First-principles data

orthorhombic perovskite YScO₃ / r2SCAN, harmonic / ratio of the lowest phonon gap's upper edge to its lower (1 if there is no gap) by r2SCAN 1.05 / zero-point energy by r2SCAN 63.1 meV per atom / vibrational entropy at 298 K by r2SCAN 95.5 J/(mol K)
CoMnN2 in R3m / r2SCAN, harmonic / ratio of the lowest phonon gap's upper edge to its lower (1 if there is no gap) by r2SCAN 1.14 / zero-point energy by r2SCAN 67.0 meV per atom / vibrational entropy at 298 K by r2SCAN 76.4 J/(mol K)
YGeTe₃ in R-3, #148 / r2SCAN+rVV10, harmonic / ratio of the lowest phonon gap's upper edge to its lower (1 if there is no gap) by r2SCAN 1.14 / zero-point energy by r2SCAN 22.8 meV per atom / vibrational entropy at 298 K by r2SCAN 213.5 J/(mol K)
Li2Al2W3TeO16 in P2 / r2SCAN, harmonic / ratio of the lowest phonon gap's upper edge to its lower (1 if there is no gap) by r2SCAN 1 / zero-point energy by r2SCAN 80.1 meV per atom / vibrational entropy at 298 K by r2SCAN 367 J/(mol K)
SrIr₃Ge₂ in P6/mmm, #191 / r2SCAN, harmonic / ratio of the lowest phonon gap's upper edge to its lower (1 if there is no gap) by r2SCAN 1.19 / zero-point energy by r2SCAN 26.0 meV per atom / vibrational entropy at 298 K by r2SCAN 229.8 J/(mol K)
Y2BC2 in I4/mmm / r2SCAN, harmonic / ratio of the lowest phonon gap's upper edge to its lower (1 if there is no gap) by r2SCAN 1.31 / zero-point energy by r2SCAN 74.4 meV per atom / vibrational entropy at 298 K by r2SCAN 95.0 J/(mol K)
AgIn₅Hf₂(BO₃)₈ in R-3, #148 / r2SCAN, harmonic / ratio of the lowest phonon gap's upper edge to its lower (1 if there is no gap) by r2SCAN 1.06 / zero-point energy by r2SCAN 96.2 meV per atom / vibrational entropy at 298 K by r2SCAN 652 J/(mol K)
Sc₃AlO₆ in R-3, #148 / r2SCAN, harmonic / ratio of the lowest phonon gap's upper edge to its lower (1 if there is no gap) by r2SCAN 1 / zero-point energy by r2SCAN 75.7 meV per atom / vibrational entropy at 298 K by r2SCAN 143 J/(mol K)
Lu2IrO6 in P42/mnm / r2SCAN, harmonic / ratio of the lowest phonon gap's upper edge to its lower (1 if there is no gap) by r2SCAN 1.12 / zero-point energy by r2SCAN 63.1 meV per atom / vibrational entropy at 298 K by r2SCAN 194.4 J/(mol K)
Y₄AsTe₃ in Cmmm, #65 / r2SCAN, harmonic / ratio of the lowest phonon gap's upper edge to its lower (1 if there is no gap) by r2SCAN 1 / zero-point energy by r2SCAN 23.0 meV per atom / vibrational entropy at 298 K by r2SCAN 323.2 J/(mol K)
Zn₄O₃S in Pmn2₁, #31 / r2SCAN, harmonic / ratio of the lowest phonon gap's upper edge to its lower (1 if there is no gap) by r2SCAN 1.15 / zero-point energy by r2SCAN 53.2 meV per atom / vibrational entropy at 298 K by r2SCAN 192.0 J/(mol K)
In₃Zr₄SnTe₄ in P-42m, #111 / r2SCAN, harmonic / ratio of the lowest phonon gap's upper edge to its lower (1 if there is no gap) by r2SCAN 1 / zero-point energy by r2SCAN 24.0 meV per atom / vibrational entropy at 298 K by r2SCAN 463 J/(mol K)
Pb31SnSe32 in Pm-3m / r2SCAN+rVV10, harmonic / ratio of the lowest phonon gap's upper edge to its lower (1 if there is no gap) by r2SCAN 1 / zero-point energy by r2SCAN 15.3 meV per atom / vibrational entropy at 298 K by r2SCAN 3251 J/(mol K)
CaNi₅ in P6/mmm, #191 / r2SCAN, harmonic / ratio of the lowest phonon gap's upper edge to its lower (1 if there is no gap) by r2SCAN 1 / zero-point energy by r2SCAN 34.3 meV per atom / vibrational entropy at 298 K by r2SCAN 183.6 J/(mol K)
Al₃V₈(BO₃)₁₁ in R32, #155 / harmonic phonons (r2SCAN, with PBEsol+U's Born charges) / ratio of the lowest phonon gap's upper edge to its lower (1 if there is no gap) by r2SCAN 1.12 / zero-point energy by r2SCAN 105.6 meV per atom / vibrational entropy at 298 K by r2SCAN 622 J/(mol K) / harmonic heat capacity at 298 K by r2SCAN 814 J/(mol K)
SrGaTaO₅ in C2/c, #15 / r2SCAN, harmonic / ratio of the lowest phonon gap's upper edge to its lower (1 if there is no gap) by r2SCAN 1.03 / zero-point energy by r2SCAN 65.1 meV per atom / vibrational entropy at 298 K by r2SCAN 168.8 J/(mol K)